Computed values

Within r2SCAN+rVV10, trigonal Br₆LiPuSr in P-31c, #163 is found to have a unit-cell volume of 580.5 Å³ and a number of formula units Z of 2.
cubic CsHg₃Pd in Pm-3m, #221 was studied in r2SCAN, where its unit-cell volume (Z = 1) equals 156.2 Å³.
NbRhGe in F-43m was studied in vdW-DF-cx, where its unit-cell volume (Z = 4) equals 210.0 Å³.
Within r2SCAN+rVV10, Co4S3OCl4 in P3m1 is found to have a unit-cell volume (Z = 1) of 198.5 Å³.
Within r2SCAN, monoclinic GaIn₂Pd₂ in Cm, #8 is found to have a unit-cell volume (10 atoms) of 189.4 Å³.
Within SevenNet-0 (machine-learned potential), wurtzite MgO in P63mc is found to have a unit-cell volume of 48.97 Å³ and a number of atoms in the cell of 4.
rhombohedral Al₂CoCu in R3m, #160 was studied in EAM (force field) (remark: doubtful: it relaxed to a cell whose proportions differ from the given one's by over 8%), where its unit-cell volume (hexagonal axes, Z = 3) equals 168.1 Å³.
Within BLYP, tetragonal CoNiPtSi₆ in I4mm, #107 is found to have a unit-cell volume (Z = 2) of 271.4 Å³.
Nb4B2SnGe in P-6m2 was studied in PBEsol, where its unit-cell volume (8 atoms) equals 122.7 Å³.
Within OFR2, cubic Cd₃MgO in Pm-3m, #221 is found to have a unit-cell volume of 99.17 Å³ and a number of formula units Z of 1.
Within r2SCAN, monoclinic Ba₅C₂CuO₂ in P2/m, #10 is found to have a unit-cell volume (Z = 4) of 1298 Å³.
Within r2SCAN+rVV10, orthorhombic lanthanum orthotantalate is found to have a unit-cell volume of 324.2 Å³ and a number of atoms in the cell of 24.
trigonal FeMn₂ in P-3m1, #164 was studied in r2SCAN, where its unit-cell volume (18 atoms) equals 236.9 Å³ and its volume per atom equals 13.16 Å³.
Within PBEsol, orthorhombic In₂LaPdSi in Imm2, #44 is found to have a unit-cell volume (Z = 2) of 215.2 Å³.
spinel AlFeNiO₄ in Imma, #74 was studied in PBE, where its unit-cell volume equals 278.6 Å³ and its number of formula units Z equals 4.
tetragonal Al₈Hf in I4/mmm, #139 was studied in PBEsol, where its unit-cell volume (18 atoms) equals 301.1 Å³.
tetragonal CuNb₅ in P4/mmm, #123 was studied in HSE06, where its unit-cell volume equals 101.2 Å³ and its number of atoms in the cell equals 6.
rhombohedral O₆Ti₃V in R3, #146 was studied in r2SCAN, where its unit-cell volume (hexagonal axes) equals 309.0 Å³ and its number of formula units Z equals 3.
B1 scandium mononitride was studied in optB88-vdW, where its unit-cell volume equals 91.42 Å³ and its number of formula units Z equals 4.
Within r2SCAN+rVV10, SnO2 in Fdd2 is found to have a unit-cell volume (72 atoms) of 1424 Å³.
Within bond-order (force field), Cd3Se2Te in Imm2 is found to have a unit-cell volume of 354.5 Å³, a number of atoms in the cell of 12 and a volume per atom of 29.54 Å³.
HfSe in I41md was studied in PBEsol, where its unit-cell volume (8 atoms) equals 150.3 Å³.
Within r2SCAN+rVV10, hexagonal HgSe₂Ta in P-6m2, #187 is found to have a unit-cell volume of 96.32 Å³, a number of formula units Z of 1 and a volume per atom of 24.08 Å³.
Within r2SCAN, orthorhombic CuNiS₄Sb in Imma, #74 is found to have a unit-cell volume (Z = 4) of 518.0 Å³.
monoclinic Mn₃Na₂O₆ in C2/m, #12 was studied in r2SCAN+U, where its unit-cell volume equals 245.1 Å³ and its number of formula units Z equals 2.
Within r2SCAN+rVV10, BaMgOPo in P63mc is found to have a unit-cell volume of 224.8 Å³ and a number of formula units Z of 2.
La4Pt2Cu5Ag in Fmm2 was studied in HISS, where its unit-cell volume equals 1067 Å³ and its number of formula units Z equals 4.
trigonal At₂Ge in P-3m1, #164 was studied in r2SCAN+rVV10, where its unit-cell volume equals 113.4 Å³ and its number of atoms in the cell equals 3.
trigonal AlGa₄P₆Sc in P3m1, #156 was studied in PET-OMat-S (machine-learned potential), where its unit-cell volume equals 260.4 Å³ and its number of atoms in the cell equals 12.
monoclinic NiPdPt₄Si₃ in Pm, #6 was studied in PBE, where its unit-cell volume equals 127.7 Å³, its number of formula units Z equals 1 and its volume per atom equals 14.19 Å³.
Within PBE, SmLuO3 in Cm is found to have a unit-cell volume (30 atoms) of 428.1 Å³ and a volume per atom of 14.27 Å³.
orthorhombic ordered Ba₂Sb₀.₅P₀.₅ in Cmcm, #63 was studied in HSE06, where its unit-cell volume (24 atoms) equals 956.3 Å³.